First-principles data

compound & space group & method & result \\
\hline
tetragonal LaAu$_{2}$ZnGa & #119 & TM & unit cell volume (Z = 2) 205.7 Å³ \\
cubic Ca$_{2}$Ta$_{2}$O$_{7}$ & #227 & PBEsol & unit cell volume 1133 Å³; number of atoms in the cell 88; volume per atom 12.87 Å³ \\
orthorhombic GdFe$_{6}$Tl$_{6}$ & #71 & PBE+U & unit cell volume 488.0 Å³; number of formula units Z 2; volume per atom 18.77 Å³ \\
tetragonal Ag$_{6}$InSn & #123 & MACE-MPA-0 (machine-learned potential) & unit cell volume 154.2 Å³; number of formula units Z 1 \\
tetragonal CaRuSi & #129 & r²SCAN+rVV10 & unit cell volume (6 atoms) 118.6 Å³ \\
tetragonal Sr$_{2}$Mn$_{2}$RhSb$_{4}$ & #99 & r2SCAN & unit cell volume 232.7 Å³; number of formula units Z 1; volume per atom 25.85 Å³ \\
tetragonal YAl$_{4}$N$_{5}$ & #87 & PBEsol & unit cell volume (Z = 2) 194.4 Å³; volume per atom 9.722 Å³ \\
orthorhombic CdSnS$_{3}$ & #62 & PET-OMAD-S (machine-learned potential) & unit cell volume 424.2 Å³; number of formula units Z 4 \\
half-Heusler LaPdBi & - & MS-B86bl & unit cell volume (Z = 4) 328.0 Å³; volume per atom 27.34 Å³ \\
orthorhombic YIrZn & #62 & r2SCAN & unit cell volume (Z = 4) 225.8 Å³ \\
tetragonal Te$_{2}$I & #123 & r²SCAN+rVV10 & unit cell volume (Z = 1) 100.6 Å³ \\
Hf4Pt3Ag & Pm & PBEsol & unit cell volume 148.7 Å³; number of atoms in the cell 8 \\
tetragonal Ba$_{3}$Al$_{2}$Se$_{6}$ & #139 & r2SCAN & unit cell volume (22 atoms) 643.5 Å³; volume per atom 29.25 Å³ \\
ReMoS4 & P-6m2 & rev-vdW-DF2 & unit cell volume 105.8 Å³; number of atoms in the cell 6 \\
trigonal ZrTa$_{4}$Nb & #164 & r2SCAN & unit cell volume (6 atoms) 112.1 Å³ \\
Cs5Rb3Pt4 & Pm & r2SCAN & unit cell volume 460.9 Å³; number of atoms in the cell 12 \\
trigonal NiGeWO$_{6}$ & #158 & r²SCAN+U & unit cell volume (18 atoms) 204.5 Å³ \\
YPd4GaAl2 & R-3m & r2SCAN & unit cell volume (hexagonal axes) 402.7 Å³; number of formula units Z 3 \\
cubic K$_{4}$Cl$_{3}$F & #221 & LDA & unit cell volume (Z = 1) 210.5 Å³ \\
orthorhombic TiSiO$_{4}$ & #65 & r2SCAN & unit cell volume 109.4 Å³; number of atoms in the cell 12 \\
tetragonal MgIn$_{2}$Te$_{4}$ & #121 & r²SCAN+rVV10 & unit cell volume 490.8 Å³; number of formula units Z 2 \\
orthorhombic TiSnS$_{4}$ & #74 & PBEsol & unit cell volume (24 atoms) 508.5 Å³ \\
tetragonal Ti$_{3}$MoRh$_{2}$ & #123 & r2SCAN & unit cell volume (6 atoms) 90.24 Å³ \\
tetragonal LuScV$_{2}$O$_{8}$ & #119 & MACE-MPA-0 (machine-learned potential) & unit cell volume (24 atoms) 306.1 Å³ \\
orthorhombic Sc$_{3}$RhNi$_{2}$Ge$_{3}$ & #38 & PET-OMAD-S (machine-learned potential) & unit cell volume (18 atoms) 276.0 Å³; volume per atom 15.33 Å³ \\
orthorhombic Mn$_{3}$Fe$_{9}$Si$_{4}$ & #38 & r2SCAN & unit cell volume 375.7 Å³; number of formula units Z 2 \\
orthorhombic LuNbO$_{3}$ & #71 & r2SCAN & unit cell volume 244.4 Å³; number of atoms in the cell 20; volume per atom 12.22 Å³ \\
rhombohedral KAl$_{3}$(SO$_{4}$)$_{2}$(OH)$_{6}$ & #166 & HSE06 & unit cell volume (hexagonal axes) 744.9 Å³; number of atoms in the cell 78 \\
monoclinic Zr$_{6}$CN$_{5}$ & #12 & PBEsol & unit cell volume (24 atoms) 287.3 Å³ \\
orthorhombic BaSrHgP$_{2}$ & #36 & PBEsol & unit cell volume (20 atoms) 547.7 Å³ \\
cubic PbTaO$_{3}$ & #227 & PBE & unit cell volume 1226 Å³; number of atoms in the cell 80 \\
BaSnS2 & Cc & r²SCAN+rVV10 & unit cell volume (Z = 4) 471.4 Å³ \\